Computed values

- tetragonal LaMg6In2 (space group No. 123): PET-OMat-S (machine-learned potential) Hill-averaged shear modulus GH 19.74 GPa, Young's modulus (Voigt–Reuss–Hill average) 50.79 GPa, C11 59.46 GPa, C12 27.17 GPa, C13 31.60 GPa, C33 57.30 GPa
- monoclinic Rh2Ga5 (space group No. 15): r²SCAN theoretical bandgap energy 0.00 eV
- hexagonal Zr6RuBi2 (space group No. 189): r²SCAN number of electrons in occupied 4d states per Zr atom 3.1, centroid of the occupied Zr 4d PDOS (EF = 0) -1.69 eV, number of electrons in occupied 4d states per Ru atom 7.3, centroid of the occupied Ru 4d PDOS (EF = 0) -2.60 eV, number of electrons in occupied 6s states per Bi atom 1.6, centroid of the occupied Bi 6s PDOS (EF = 0) -11.74 eV
- Mn4Al2B4O12Te (space group I-42m), (001) surface: r²SCAN+U (remark: may be polar) surface energy γ 1.08 J m-2
- α-B (space group R-3m): r²SCAN lowest zone-center optical phonon frequency (negative if imaginary) 487.1 cm^-1, direction-averaged optical dielectric constant 9.019, n∞ (orientational average) 3.003, ne − no -0.428 [expt.: B (beta-rhombohedral, R-3m): electronic permittivity = 8.4 (polycrystal, short-wavelength side of the 21 um absorption band); B (phase not stated): refractive index = 3.4]
- orthorhombic Y2Rh2Al (space group No. 71): r²SCAN shear modulus of elasticity 34.5 GPa, Young's modulus 93.9 GPa, negative ratio of transverse to axial strain 0.36, crystallographic density Dx 6.79 g cm⁻³, bulk modulus B 111 GPa, AU 1.4
- rhombohedral Ba2Pt6GaP (space group No. 166): r²SCAN 450 nm reflectance 49 %, 550 nm reflectance 51 %, 633 nm reflectance 48 %, 650 nm reflectance 48 %
- monoclinic Ca3(SeO3)2Cl2 (space group No. 5): r²SCAN average electron effective mass 2.50 mₑ
- orthorhombic NpO2(IO3) (space group No. 33): r²SCAN zz component of the I electric-field-gradient tensor in its principal axis system -52.8 ×10²¹ V/m², electric field gradient asymmetry η at the iodine nucleus 0.12, abs(CQ) for I 878 MHz, highest-frequency I NQR line 263 MHz
- trigonal K3LuNb2O8 (space group No. 164): r²SCAN+D3(BJ)-ATM lowest zone-center optical phonon frequency (negative if imaginary) -25.69 cm^-1, direction-averaged optical dielectric constant 3.140, n∞ (orientational average) 1.772, ne − no 0.035
- Si-I, Na_i–Al_Si pair: HSE06 Eb ((Al_Si-Na_i)⁰ from Al_Si⁻¹ + Na_i⁺¹, positive if bound) 0.62 eV
- tetragonal RbAuF4 (space group No. 140): r²SCAN + spin-orbit coupling electronic band gap at the r2SCAN+SOC level 2.90 eV